We ran vdW-DF-cx on Li2BaAs2 (I4/mmm) and found that its volume of the unit cell is 220.7 Å³ and its number of atoms in the cell is 10.
We ran r²SCAN on Cs2SiP2 (Ibam) and found that its volume of the unit cell is 668.8 Å³ and its number of atoms in the cell is 20.
When TiSiO4 (titanium orthosilicate) (P-3m1) is calculated with r²SCAN, the volume of the unit cell is 242.0 Å³ and the number of atoms in the cell is 12.
When K2YScS4 (P2/m) is calculated with r²SCAN, the volume of the unit cell is 195.7 Å³ and the number of atoms in the cell is 8.